Simulation summary

We ran LDA on ordered Ta0.5Nb0.5C in #123 and found that its unit cell volume is 42.97 Å³, its number of atoms in the cell is 4 and its volume per atom is 10.74 Å³. We ran r2SCAN+rVV10 on Sr6N2Po3 in #139 and found that its unit-cell volume (22 atoms) is 698.3 Å³ and its volume per atom is 31.74 Å³. When InGaAlSb3 in P3m1 is calculated with GGA-PBEsol, the unit cell volume is 184.9 Å³ and the number of atoms in the cell is 6. We ran PET-OMat-S (machine-learned potential) on InGaAsSb in #17 and found that its volume of the unit cell is 238.8 Å³, its number of formula units Z is 2 and its volume per atom is 29.85 Å³. We ran MACE-MPA-0 (machine-learned potential) on YLuTa2O8 in #3 and found that its volume of the conventional unit cell (Z = 1) is 151.1 Å³. When Cd2HgMgS4 in Pmm2 is calculated with GGA-PBEsol, the unit cell volume is 194.2 Å³ and the number of atoms in the cell is 8. We ran r²SCAN on MgPt2Zn in #123 and found that its unit cell volume is 59.20 Å³ and its number of formula units Z is 1. We ran r2SCAN+D3 on columbite calcium metaniobate and found that its cell volume V (Z = 4) is 446.4 Å³.